{"formula": "Ag₄Mg₄Zn₃", "sg": "#139", "xc": "r2SCAN meta-GGA", "shortest Ag–Zn distance [Å]": 2.74, "shortest Mg–Ag distance [Å]": 2.79, "shortest Mg–Zn distance [Å]": 2.84}
{"formula": "Mo₂Nb₂V", "sg": "#166", "xc": "r2SCAN meta-GGA", "shortest Nb–Mo distance [Å]": 2.71, "shortest V–Mo distance [Å]": 2.73}
{"formula": "SrNiCuIn", "sg": "R3m", "xc": "r2SCAN meta-GGA", "shortest Ni–In distance [Å]": 2.56, "shortest Cu–In distance [Å]": 2.60, "shortest Sr–Ni distance [Å]": 2.92}
{"formula": "CoPd₂Se₂", "sg": "#72", "xc": "r2SCAN meta-GGA", "shortest Co–Se distance [Å]": 2.33, "shortest Pd–Se distance [Å]": 2.49}
{"formula": "AgAuBr₂Cl₄Cs₂", "sg": "#139", "xc": "r2SCAN+rVV10", "shortest Au–Cl distance [Å]": 2.35, "shortest Ag–Br distance [Å]": 2.51, "shortest Cs–Br distance [Å]": 3.65}
{"formula": "AuS₂SeY₄", "sg": "#10", "xc": "r2SCAN meta-GGA", "shortest Y–S distance [Å]": 2.79, "shortest Y–Au distance [Å]": 2.87, "shortest Y–Se distance [Å]": 2.90}
{"formula": "Br₆Fr₂GdNa", "sg": "#225", "xc": "r2SCAN+rVV10", "shortest Gd–Br distance [Å]": 2.80, "shortest Na–Br distance [Å]": 2.85, "shortest Fr–Br distance [Å]": 4.00}
{"formula": "Tc(CO)₃(OH)·H₂O", "sg": "#82", "xc": "r2SCAN+rVV10", "shortest H–O distance [Å]": 0.97, "shortest C–O distance [Å]": 1.15, "shortest Tc–C distance [Å]": 1.88}